First-principles data

CoAsTe (space group No. 14) by DFT (r2SCAN) → g(E_F) 0.12 per eV per atom
ZrTaMn₄ (space group No. 160) by DFT (r2SCAN) → ε_1 at 633 nm 3.8, imaginary part of the dielectric function at 633 nm 26
Ti₃GeO₈ (space group No. 21) by DFT (r2SCAN) → convex hull distance ΔE_hull 30 meV atom⁻¹, cohesive energy of the solid 6.31 eV/atom, theoretical density 4.26 g/cm³
Y6Pd2In (space group Immm) by DFT (r2SCAN) → absorption cross section per particle volume (C_abs/V) for a small sphere immersed in water, 400 to 700 nm 23 μm²/μm³, absorption cross section per particle volume (C_abs/V) for a small sphere immersed in water, 700 to 1350 nm 5.5 μm²/μm³
CsTbS2 (space group P63/mmc) by r2SCAN+rVV10 → VB1–VB2 splitting 0.00 eV
CsLuZnTeSe₂ (space group No. 63) by r2SCAN+rVV10 → convex hull distance ΔE_hull 27 meV atom⁻¹, cohesive energy of the solid 3.97 eV/atom, theoretical density 5.73 g/cm³, ΔH_f (incl. SOC) -1.473 eV/atom
hexagonal CrSi₂ by HSE06 + spin-orbit coupling → number density of carriers of each sign without doping at 900 K 1.3e+17 per cm³
ordered K₁.₅Li₀.₅PaSe₃ (space group No. 12) by r2SCAN+rVV10 → net spin moment 0.0 μB/atom
YbIrF₇ (space group No. 4) by DFT (r2SCAN) → effective valence band density of states (300 K) 8.4e+20 per cm³, spacing between the uppermost valence band and the next one of like spin 0.00 eV, energy distance to the opposite-spin VBM 0.35 eV
ordered Cu₃Ge₀.₂₅Si₀.₇₅ (space group No. 123) by DFT (r2SCAN) → bulk modulus B 158 GPa
NaYP₂O₇ (space group No. 4), antimony-on-phosphorus substitution (site 1 of 2), 1 of 8 replaced by DFT (r2SCAN) → substitution energy 5.2 eV
HfTeSe₄ (space group No. 12) by r2SCAN+D3(BJ) → mean interlayer spacing ⟨d⟩ 6.146 Å
Cs2RbTaPo4 (space group I-42m) by r2SCAN+rVV10 (remark: One compound that might be among its lowest competing phases, Ta21Po13 (structure by analogy, space group P6mm, with 136 atoms in its primitive cell), went uncalculated, so the energy above the hull may be too low) → convex hull distance ΔE_hull 23 meV atom⁻¹
TlY₂Cl₇ (space group No. 14) by r2SCAN+rVV10 → shear modulus of elasticity 9 GPa, elastic modulus 24 GPa
Mg₃PtAl₃Ge₂ (space group No. 189) by DFT (r2SCAN) → unscreened plasma frequency 4.29 eV, root-mean-square Fermi velocity 8.15 ×10⁵ m/s, ρ_0 × λ 23.1 ×10⁻¹⁶ Ω m², lowest plasma frequency ω_p 3.72 eV, plasma frequency along the direction where it is highest 5.25 eV, figure of merit ρλ along the optimal transport axis 17.0 ×10⁻¹⁶ Ω m²
SrZn (space group No. 62) by DFT (r2SCAN) → theoretical density 4.04 g/cm³, formation energy ΔE_cp relative to the most competing phases -12 meV atom⁻¹, cohesive energy of the solid 1.83 eV/atom
SrPt2Ga2 (space group P4/nmm) by DFT (r2SCAN) → ρ × λ (worst axis) 34.4 ×10⁻¹⁶ Ω m²
CaPuO₂Br (space group No. 11) by r2SCAN+U → EFG tensor eigenvalue V_zz for Ca 5.01 ×10²¹ V/m², electric field gradient asymmetry η at the calcium nucleus 0.29, size of the Ca NMR quadrupolar coupling C_Q 4.94 MHz, max. NQR freq. (Ca) 1.05 MHz, EFG tensor eigenvalue V_zz for Br 3.41 ×10²¹ V/m², electric field gradient asymmetry η at the bromine nucleus 0.40
Bi(NO₃)(SeO₃) (space group No. 15) by r2SCAN+rVV10 → EFG tensor eigenvalue V_zz for Bi -24.7 ×10²¹ V/m², electric field gradient asymmetry η at the bismuth nucleus 0.42, size of the Bi NMR quadrupolar coupling C_Q 252 MHz, max. NQR freq. (Bi) 41.4 MHz, EFG tensor eigenvalue V_zz for N 0.64 ×10²¹ V/m², electric field gradient asymmetry η at the nitrogen nucleus 0.30
Li₃MnNb₄O₁₂ (space group No. 1) by DFT (r2SCAN) → bulk modulus B 138 GPa
Al₂PSbO₈ (space group No. 65) by r2SCAN+D3(BJ) → formation energy per atom -2.4 eV/atom
ordered Ga₀.₅Al₀.₅N (010) (space group No. 26) by r2SCAN+rVV10 → surface energy 2.1 J m⁻²
amorphous 27.3Al₂O₃·34.7SiO₂·32CaO·6B₂O₃ by r2SCAN+rVV10 (remark: a learned potential made the glass) → density (d) 2.728 g/cm³, Young's modulus E 78.633 GPa, mean cation coordination number 4.552, average bond length 1.931 Å, ΔE_form -3.147 eV/atom
Pd₃ScO₆ (space group No. 65) by DFT (r2SCAN) → fractional change in magnetic moment per fractional change in volume 0.07, incompressibility K 205 GPa
TaVWRu (space group No. 99) by hybrid DFT (HSE06) → lowest zone-center optical phonon frequency (negative if imaginary) 129.6 cm^-1
Zr₂NbSi₂ (space group No. 127) by DFT (PBEsol) → V/N 17 Å³ per atom
BaAsSe₂ (space group No. 5) by r2SCAN+rVV10 → bulk modulus B 32 GPa
NbRh₂Pd (space group No. 123) by DFT (r2SCAN) → average atomic basin volume of niobium from Bader analysis 12.3 Å³, average atomic basin volume of rhodium from Bader analysis 15.7 Å³, average atomic basin volume of palladium from Bader analysis 15.3 Å³
VTiCN (space group No. 160), external pressure of 7.5 GPa by DFT (r2SCAN) → V/N 9 Å³ per atom
Zr2PdCu3In2 (space group P-4m2) by DFT (LDA) (remark: doubtful: it includes the strain energy of another functional's geometry) → formation energy per atom -0.4 eV/atom
RbTaSI₂Cl₂ (space group No. 5) by DFT (PBEsol) (remark: doubtful: the cell and its end members may not have kept one structure) → E_mix (ref. RbTaSCl₄ and RbTaSI₄, both C2) 7.574 meV atom⁻¹
CrSe2 (space group P-3m1) by r2SCAN+rVV10 → EFG tensor eigenvalue V_zz for Cr -1.03 ×10²¹ V/m², electric field gradient asymmetry η at the chromium nucleus 0.00, size of the Cr NMR quadrupolar coupling C_Q 3.75 MHz, max. NQR freq. (Cr) 1.87 MHz, EFG tensor eigenvalue V_zz for Se -3.25 ×10²¹ V/m², electric field gradient asymmetry η at the selenium nucleus 0.00